Simulation summary

## rock-salt NaF in Fm-3m, at 4.5 GPa
DFT (PBE) results
orientationally averaged effective hole mass (harmonic average): 2.278 m0

## CuLa2TlSe4 in Cmcm, temperature: 300
r2SCAN+rVV10 results
τ_4ph⁻¹/τ_tot⁻¹ for heat-carrying modes (r2SCAN-BTE, T = 300 K): 27 %
κ-weighted median phonon MFP (r2SCAN, BTE, 300 K): 2.2 nm